DFT results

formula	symmetry	functional	calculated optical absorption onset relative to Eg [eV]	photon energy at which the direct absorption coefficient reaches 10 μm⁻¹ [eV]	direct absorption coefficient at 589 nm [per μm]	ideal solar cell efficiency η (thickness L = 0.5 μm, direct absorption) [%]
Tl₂AgNbS₄	Fddd	r2SCAN+rVV10 shifted to the HSE06 gap	0.41	3.16	0.00	5.7
Cs₃KPo₂	P4̄m2	r2SCAN shifted to the HSE06 gap + spin-orbit coupling	0.41	2.73	2.6	17.6
KTlAgBr₆	C2	r2SCAN+rVV10 shifted to the HSE06 gap	0.15	1.31	12	22.7
lead diselenide	C2/m	r2SCAN+rVV10 shifted to the HSE06 gap	0.10	2.00	11	29.2
In(SeH)Se	Pc	r2SCAN+rVV10 shifted to the HSE06 gap	0.86	3.34	0.71	15.7
EuAl₂Te₄	P4/nbm	r2SCAN+rVV10 shifted to the HSE06 gap	0.60	4.56	0.32	13.2
Cs₂RuI₂F₄	C2/m	r2SCAN+rVV10 shifted to the HSE06 gap	0.17	2.70	0.015	15.0
BaTaH₇	P2₁	r2SCAN shifted to the HSE06 gap	0.54	2.91	0.059	10.9
Ba3FeUSe6	R-3c	r2SCAN+rVV10 shifted to the HSE06 gap	0.02	2.19	1.5	21.3
RbGdMnTe₃	Cmcm	r2SCAN+rVV10 shifted to the HSE06 gap	0.25	2.60	0.00	12.2
LaMoN₃	Ama2	r2SCAN shifted to the HSE06 gap	0.18	2.91	1.3	19.4
Fe4Ti2O9	P-1	r2SCAN+U shifted to the HSE06 gap	0.03	1.70	2.3	29.9
NiCoO3	P-1	r2SCAN+U shifted to the HSE06 gap	0.09	2.19	0.00	19.5
K₂CuMnBr₆	I4/m	r2SCAN+U+rVV10 shifted to the HSE06 gap	0.24	1.56	29	25.7
TlAcTe₂	R3̄m	r2SCAN+rVV10 shifted to the HSE06 gap	0.84	3.03	0.00	7.8
Mg₂Co₃O₈	P6₃mc	r2SCAN+U shifted to the HSE06 gap	0.00	2.54	0.00	16.3